At the r2SCAN meta-GGA level, orthorhombic RuB2 shows a conventional cell volume of 53.87 Å³ and a number of formula units Z of 2.

At the PET-OMAD-S (machine-learned potential) level, Hf2CuSb3 [P-4m2, No. 115] shows a unit cell volume (6 atoms) of 126.6 Å³.

According to r2SCAN meta-GGA, Zn3PdIr2 [Cmmm, No. 65] has a unit-cell volume (12 atoms) of 163.3 Å³.

According to r2SCAN meta-GGA, TaRe2B6 [Cmcm] has a unit cell volume of 340.2 Å³, a number of atoms in the cell of 36 and a volume per atom of 9.450 Å³.

At the rSCAN level, SnInAg [F-43m, No. 216] shows a unit cell volume (Z = 4) of 309.7 Å³.

At the r2SCAN+rVV10 level, AlLa3 [Pm-3m, No. 221] shows a volume of the conventional unit cell of 121.5 Å³ and a number of atoms in the cell of 4.

At the r2SCAN meta-GGA level, Bi2Sc3S [P-3m1, No. 164] shows a cell volume V of 141.9 Å³ and a number of atoms in the cell of 6.

According to r2SCAN+U, Fe2CaSrO5 [Pna21, No. 33] has a unit cell volume of 468.4 Å³ and a number of atoms in the cell of 36.

At the HSEsol level, GaAgPdPt [P4mm, No. 99] shows a cell volume V (Z = 1) of 59.50 Å³.

At the HSE06 hybrid DFT level, Al2Ga3P3Sb2 [Imm2, No. 44] shows a volume of the conventional unit cell (20 atoms) of 471.7 Å³ and a volume per atom of 23.59 Å³.

At the r2SCAN+rVV10 level, BiGa2Sb [I-42d, No. 122] shows a conventional cell volume of 478.7 Å³ and a number of atoms in the cell of 16.

At the rVV10 level, InSb3SeTe5 [R3m, No. 160] shows a volume of the unit cell (hexagonal axes, 30 atoms) of 980.3 Å³.